First-principles data

MoNi5 in Cmmm, at 8 GPa by PET-OMAD-S (machine-learned potential) -> lowest zone-center optical phonon frequency (negative if imaginary) 182.3 cm^-1
YScCu₂O₂Se₂ in P4mm, No. 99 by MACE-MPA-0 (machine-learned potential) -> lowest zone-center optical phonon frequency (negative if imaginary) 27.45 cm^-1
RbIO3 in Pmn21, on the lattice of CsIO3 by PBE0-1/3+SOC -> lowest zone-center optical phonon frequency (negative if imaginary) -39.23 cm^-1
PtMoO₄ in P2/c, No. 13 by PET-OMat-S (machine-learned potential) -> lowest zone-center optical phonon frequency (negative if imaginary) 155.4 cm^-1
Hf3GeN2 in P63/mmc by MACE-MPA-0 (machine-learned potential) -> lowest zone-center optical phonon frequency (negative if imaginary) 42.97 cm^-1
Ge₆SiC in P3m1, No. 156 by GFN1-xTB (tight binding) -> lowest zone-center optical phonon frequency (negative if imaginary) 44.20 cm^-1
GaBPAs in R3m, No. 160, (0001) biaxial strain, ε = +2.4% by HSE06 -> lowest zone-center optical phonon frequency (negative if imaginary) 106.3 cm^-1
YRu₂P₂ in I4/mmm, No. 139, in the ScRu₂P₂ lattice by MACE-MPA-0 (machine-learned potential) -> lowest zone-center optical phonon frequency (negative if imaginary) 135.4 cm^-1
NbAs₂ (niobium diarsenide) in C2/m, No. 12, (100) biaxial strain, ε = -1.5% by PET-OMat-S (machine-learned potential) -> lowest zone-center optical phonon frequency (negative if imaginary) 119.0 cm^-1
LaSO in Cmce by r²SCAN -> lowest zone-center optical phonon frequency (negative if imaginary) 105.9 cm^-1, average lattice thermal conductivity at 300 K 5.842 W m⁻¹ K⁻¹, mean phonon thermal conductivity κph at 300 K, excluding phonon-isotope scattering 5.856 W m⁻¹ K⁻¹
hexagonal zirconium(II) oxide, uniaxially strained by -0.8% along [11̄00] by PET-MAD-S 1.6 (machine-learned potential) -> lowest zone-center optical phonon frequency (negative if imaginary) 195.7 cm^-1
Ta₂Ti₂GeSi in P4mm, No. 99, shear strain of +1.5% between the [110] and [001] directions by GGA-PBEsol -> lowest zone-center optical phonon frequency (negative if imaginary) 83.11 cm^-1
MoWS6 in P4/n by HSE06 -> lowest zone-center optical phonon frequency (negative if imaginary) 11.20 cm^-1
ScNbP₂ in R3m, No. 160 by MACE-MPA-0 (machine-learned potential) -> lowest zone-center optical phonon frequency (negative if imaginary) 162.9 cm^-1
Y₃Sc₂InN₆ in C2/m, No. 12 by HSE06 -> lowest zone-center optical phonon frequency (negative if imaginary) 79.40 cm^-1
Hf₆NiGe₂ in P6̄2m, No. 189 by GGA-PBEsol -> lowest zone-center optical phonon frequency (negative if imaginary) 98.76 cm^-1